{"compound": "MnFeGe2", "space_group": "Cmmm", "method": "DFT (r2SCAN)", "volume [Å³ per atom]": 14.8}
{"compound": "Mn(H2SO4)2(HSO4)2", "space_group": "P21/c", "method": "r2SCAN+U+rVV10", "highest phonon frequency [cm-1]": 3202, "highest longitudinal phonon frequency at gamma [cm-1]": 3202, "mean phonon frequency [cm-1]": 763, "Debye temperature of the mean phonon frequency [K]": 1463, "widest phonon gap [cm-1]": 1321, "zero point energy [meV/atom]": 141.8}
{"compound": "Sr2Ti7O16", "space_group": "R-3", "method": "DFT (r2SCAN)", "elastic constant (C11) [GPa]": 305, "elastic constant (C12) [GPa]": 163, "elastic constant (C13) [GPa]": 139, "elastic constant (C33) [GPa]": 378, "elastic constant (C44) [GPa]": 119, "elastic constant (C14) [GPa]": 2.8}
{"compound": "Ba2AgF8", "space_group": "Immm", "method": "DFT (r2SCAN)", "rms displacement along one axis at 298 K (Ag) [Å]": 0.101, "rms displacement along one axis at 298 K (Ba) [Å]": 0.102, "rms displacement along one axis at 298 K (F) [Å]": 0.140}